- La$_{2}$AgAuSn$_{2}$ [P3m1]: DFT-r2SCAN −ε$_{1}$/ε$_{2}$ at 633 nm 0.18, solar absorptance α$_{s}$ (opaque) 46 %, VLT (10 nm film) 25 %, hyperbolic window width 0.00 eV, absorptive part ε$_{2}$ of the interband dielectric function averaged from 800 to 2500 nm 19
- K$_{3}$GdCl$_{6}$ [P2$_{1}$/c]: r2SCAN+rVV10 hole effective mass perpendicular to the ab plane 4.4 m_0, b-axis hole mass m$_{h}$,b 17 m_0, m$_{h}$* (∥ a) 18 m_0
- RuZn$_{2}$ [I4$_{1}$/amd]: DFT-r2SCAN net magnetization 0.32 μB/atom
- Co$_{6}$OF$_{11}$ [Amm2]: r2SCAN+U electron effective mass for density of states calculations 9.6 m_0, conduction-band effective DOS at 300 K 7.5e+20 per cm³, ΔE to next CB (same spin) 0.56 eV, E$_{CBM}$(opposite spin) − E$_{CBM}$ 2.34 eV, hole effective mass 8.2 m_0, hole DOS mass m$_{dh}$ 6.9 m_0
- UAsSe [P4/nmm]: DFT-r2SCAN bulk elastic modulus 81 GPa; vs measured: bulk modulus = 99 GPa
- KBi(NH$_{3}$) [Cm]: DFT-r2SCAN N(E$_{F}$) with SOC 0.15 per eV per atom
- HfNbAg [P4/nmm]: DFT-HSE06 lowest optical phonon frequency at Γ (imaginary shown as negative) 65.70 cm-1
- RaGe2Te5 [Fd-3m]: r2SCAN+rVV10, harmonic softest optical mode frequency at the Γ point (r2SCAN, negative for an unstable mode) -20 cm-1, r2SCAN frequency of the highest-lying Γ phonon before the LO-TO correction 254 cm-1, r2SCAN most negative phonon frequency (0 if no imaginary modes) -20 cm-1, highest r2SCAN phonon frequency 255 cm-1